DFT results

According to DFT (r2SCAN), YPtZn (space group Pnma) has an unscreened intraband plasma energy of 4.06 eV, a lowest principal unscreened plasma frequency of 2.72 eV, an energy of the lowest plasmon mode of 13.05 eV, a quasi-static Q_LSPR (−ε1/ε2) at 633 nm of 0.23, a solar absorptivity of the opaque material of 40 % and a luminous transmittance of a 10 nm thick film of 32 %.